Computed values

r2SCAN+U run on 2H-AgNiO₂ (space group P6₃/mmc, No. 194) finished: volume-normalized absorption cross section of a small nanosphere in water (400–700 nm) = 13 μm²/μm³, volume-normalized absorption cross section of a small nanosphere in water (700–1350 nm) = 17 μm²/μm³
r²SCAN run on Ti₄AgGaC₂ (space group P6₃/mmc, No. 194) finished: volume-normalized absorption cross section of a small nanosphere in water (400–700 nm) = 15 μm²/μm³, volume-normalized absorption cross section of a small nanosphere in water (700–1350 nm) = 6.7 μm²/μm³
r²SCAN run on ordered PdIn₀.₅Al₀.₅ (space group P4/mmm, No. 123) finished: volume-normalized absorption cross section of a small nanosphere in water (400–700 nm) = 26 μm²/μm³, volume-normalized absorption cross section of a small nanosphere in water (700–1350 nm) = 4.7 μm²/μm³
r²SCAN run on Zr₃Ru (space group Cmcm, No. 63) finished: volume-normalized absorption cross section of a small nanosphere in water (400–700 nm) = 13 μm²/μm³, volume-normalized absorption cross section of a small nanosphere in water (700–1350 nm) = 4.8 μm²/μm³
r²SCAN run on Sr2Zn2In (space group Cmmm) finished: volume-normalized absorption cross section of a small nanosphere in water (400–700 nm) = 30 μm²/μm³, volume-normalized absorption cross section of a small nanosphere in water (700–1350 nm) = 5.6 μm²/μm³
r2SCAN+rVV10 run on LaYBi (space group I4/mmm, No. 139) finished: volume-normalized absorption cross section of a small nanosphere in water (400–700 nm) = 17 μm²/μm³, volume-normalized absorption cross section of a small nanosphere in water (700–1350 nm) = 6.9 μm²/μm³
r²SCAN run on Ca₁₂Zn₆Sn (space group Im3̄, No. 204) finished: volume-normalized absorption cross section of a small nanosphere in water (400–700 nm) = 34 μm²/μm³, volume-normalized absorption cross section of a small nanosphere in water (700–1350 nm) = 6.1 μm²/μm³
r²SCAN run on Ca2CuAu4Ge3 (space group P-4m2) finished: volume-normalized absorption cross section of a small nanosphere in water (400–700 nm) = 20 μm²/μm³, volume-normalized absorption cross section of a small nanosphere in water (700–1350 nm) = 7.2 μm²/μm³
r²SCAN run on V2AuAl (space group P4/mmm) finished: volume-normalized absorption cross section of a small nanosphere in water (400–700 nm) = 10 μm²/μm³, volume-normalized absorption cross section of a small nanosphere in water (700–1350 nm) = 5.6 μm²/μm³
r2SCAN+rVV10 run on AgSn₃Se₄ (space group Cmmm, No. 65) finished: volume-normalized absorption cross section of a small nanosphere in water (400–700 nm) = 11 μm²/μm³, volume-normalized absorption cross section of a small nanosphere in water (700–1350 nm) = 4.5 μm²/μm³
r²SCAN run on Ca3La2Ru2 (space group C2/m) finished: volume-normalized absorption cross section of a small nanosphere in water (400–700 nm) = 20 μm²/μm³, volume-normalized absorption cross section of a small nanosphere in water (700–1350 nm) = 5.5 μm²/μm³
r²SCAN run on HfNiCuSi2 (space group I-4m2) finished: volume-normalized absorption cross section of a small nanosphere in water (400–700 nm) = 13 μm²/μm³, volume-normalized absorption cross section of a small nanosphere in water (700–1350 nm) = 6.9 μm²/μm³